Simulation summary

According to hybrid DFT (HSE06), a substitutional Cl impurity at the S site (Cl<sub>S</sub>) in Dy<sub>2</sub>OS<sub>2</sub> in No. 62 (Wyckoff position 4c at (0.32, 0.25, 0.55)) (remark: further charges may be stable; 4f levels left out) has a transition level above valence band (+1/0) of 3.10 eV and a transition level below conduction band (+1/0) of 0.03 eV.

According to r²SCAN with HSE06 band edges, Mg on Na's site in NaBa4Sb3O12 in Im-3m (remark: further charges may be stable) has a transition level above valence band (+1/0) of 3.57 eV and a transition level below conduction band (+1/0) of 0.01 eV.

At the r²SCAN with HSE06 band edges level, a substitutional S impurity at the O site (S<sub>O</sub>) in calcium peroxide in No. 15 shows a transition level above valence band (+1/0) of 1.76 eV and a transition level below conduction band (+1/0) of 3.54 eV.

According to r²SCAN+rVV10 with HSE06 band edges, a substitutional Li impurity at the Cd site (Li<sub>Cd</sub>) in ordered CdTe<sub>0.75</sub>Se<sub>0.25</sub> in No. 25 (1b (0, 0.5, 0.04)) (remark: further charges may be stable) has a transition level above valence band (0/-1) of 0.10 eV and a transition level below conduction band (0/-1) of 1.29 eV.

At the DD-RSH-CAM level, a N vacancy (V<sub>N</sub>) in Sr<sub>2</sub>TaN<sub>3</sub> in No. 15 (Wyckoff site 8f, x = 0.17, y = 0.34, z = 0.37) (remark: further charges may be stable) shows a transition level above valence band (0/-1) of 3.53 eV and a transition level below conduction band (0/-1) of 0.47 eV.

According to r²SCAN with HSE06 band edges, a Li vacancy (V<sub>Li</sub>) in CsLiCN<sub>2</sub> in No. 13 (remark: further charges may be stable) has a transition level above valence band (0/-1) of 0.87 eV and a transition level below conduction band (0/-1) of 3.14 eV.

According to r²SCAN+rVV10 with HSE06 band edges, a K interstitial (K<sub>i</sub>) in KCuS in No. 62 has a transition level above valence band (+1/0) of 2.73 eV and a transition level below conduction band (+1/0) of 0.21 eV.

According to PBE0, Ga on Zr's site next to Ge on Zr's site in monoclinic ZrO2 in P21/c (remark: the host may rearrange around Ga_Zr–Ge_Zr(+1); a level of Ga_Zr–Ge_Zr may be missing) has a transition level above valence band (+1/0) of 1.08 eV.